Calculated properties

- scheelite calcium tungstate: vdW-DF3-opt2 cell volume V (24 atoms) 310.3 Å³, volume per atom 12.93 Å³
- W₂CuYBa₄O₁₂ in P4/mmm, tetragonal: r2SCAN unit cell volume 288.8 Å³, number of atoms in the cell 20, volume per atom 14.44 Å³
- CdZnTe2 in P-4m2: PBEsol cell volume 123.8 Å³, number of formula units Z 1
- Cd$_{2}$SeTe in R3m, no. 160: PET-OMat-S (machine-learned potential) volume of the unit cell (hexagonal axes) 396.8 Å³, number of formula units Z 3, volume per atom 33.06 Å³
- sodium lanthanum oxide in R$\bar{3}$m, no. 166: SevenNet-0+D3(BJ) (machine-learned potential) volume of the conventional unit cell (hexagonal axes, Z = 3) 190.8 Å³, volume per atom 15.90 Å³
- MgScHf2N in P4/mmm: HSE06 cell volume (5 atoms) 88.75 Å³
- BaAg$_{2}$SiSe$_{2}$Te$_{2}$ in C2, no. 5: r²SCAN+D3(BJ)-ATM conventional cell volume (16 atoms) 458.5 Å³, volume per atom 28.66 Å³
- Sc$_{5}$GaN$_{6}$ in C2/m, no. 12: PBE volume of the conventional unit cell 270.4 Å³, number of atoms in the cell 24
- LiPd in R$\bar{3}$m, no. 166: SevenNet-l3i5 (machine-learned potential) unit cell volume (hexagonal axes, 6 atoms) 85.29 Å³, volume per atom 14.22 Å³
- P4SeTe5 in C2/m: PBEsol cell volume V 484.4 Å³, number of formula units Z 2, volume per atom 24.22 Å³
- ThCu$_{4}$Zn in P6$_{3}$mc, no. 186: r2SCAN conventional cell volume 185.2 Å³, number of formula units Z 2
- CdSb4Te7 in P-3m1: optB86b-vdW unit cell volume 379.1 Å³, number of atoms in the cell 12
- MgZnO$_{2}$ in R$\bar{3}$m, no. 166: rev-vdW-DF2 unit cell volume (hexagonal axes) 118.5 Å³, number of formula units Z 3
- IrMoO$_{6}$ in P2$_{1}$/c, no. 14: r2SCAN volume of the conventional unit cell 203.4 Å³, number of formula units Z 2
- TlCu$_{7}$Se$_{4}$ in Cm, no. 8: r2SCAN volume of the conventional unit cell 426.7 Å³, number of atoms in the cell 24
- Ca$_{4}$Pd$_{4}$As$_{3}$ in C2/c, no. 15: r2SCAN unit cell volume (44 atoms) 887.5 Å³
- Y$_{3}$LuGaB$_{3}$ in Cm, no. 8: SG4 unit cell volume (Z = 2) 284.6 Å³
- cuprite cuprous oxide: r2SCAN unit cell volume (6 atoms) 77.52 Å³
- K3Cr2P3S12 in P21/c: r²SCANh unit cell volume 2182 Å³, number of atoms in the cell 80
- MgPoF$_{6}$ in R$\bar{3}$, no. 148: r2SCAN conventional cell volume (hexagonal axes, Z = 3) 355.4 Å³
- Nb2WMo in P4/mmm: MACE-MPA-0 (machine-learned potential) unit cell volume (4 atoms) 67.89 Å³
- Ba4CaS5 in R-3m: r2SCAN unit cell volume (hexagonal axes, 30 atoms) 930.2 Å³
- MgIn$_{2}$TiO$_{6}$ in R3, no. 146: BEEF-vdW unit cell volume (hexagonal axes, 30 atoms) 356.7 Å³, volume per atom 11.89 Å³
- NaSbO3 in R-3c: r2SCAN cell volume V (hexagonal axes, 30 atoms) 342.9 Å³
- Na2SrPuSe4 in P2/m: r²SCAN+rVV10 volume of the unit cell (Z = 1) 215.7 Å³
- IrPdGa$_{2}$ in P4/mmm, no. 123: r2SCAN cell volume (Z = 1) 57.00 Å³
- Li3RhH4 in Cmcm: HSE06+D3 cell volume V (32 atoms) 266.2 Å³
- LaNi$_{6}$Sn$_{6}$ in P6/mmm, no. 191: PBE volume of the conventional unit cell 228.4 Å³, number of formula units Z 1
- Cs$_{2}$MgSnBr$_{6}$ in Fm$\bar{3}$m, no. 225: r²SCAN+rVV10 volume of the unit cell (40 atoms) 1379 Å³
- FeMn3Pt3 in P1: PBEsol conventional cell volume (7 atoms) 92.92 Å³, volume per atom 13.27 Å³
- Mg3Pd3Au2 in Pmmm: r2SCAN volume of the conventional unit cell 129.1 Å³, number of formula units Z 1
- Hf3Ta3Al2C4 in P3m1: MACE-MPA-0 (machine-learned potential) unit cell volume 170.2 Å³, number of atoms in the cell 12